First-principles data

[r2SCAN with HSE06 band edges] B-Ta2O5, substitutional Ir impurity at the Ta site (IrTa), under the most favorable growth conditions for the defect: defect formation energy at the valence band maximum (q = -4) = 16.85 eV
[r2SCAN+rVV10] a-Hf–Si–O (21 at.% Hf, 12.3 at.% Si and 66.7 at.% O) (remark: a learned potential made the glass; this method failed its lab check; its conductivities tend to be low): Allen-Feldman thermal conductivity at 100 K = 0.342 W/mK, Allen-Feldman thermal conductivity at 150 K = 0.460 W/mK, Allen-Feldman thermal conductivity at 200 K = 0.548 W/mK, Allen-Feldman thermal conductivity at 250 K = 0.613 W/mK, Allen-Feldman thermal conductivity at 400 K = 0.726 W/mK, Allen-Feldman thermal conductivity at 500 K = 0.765 W/mK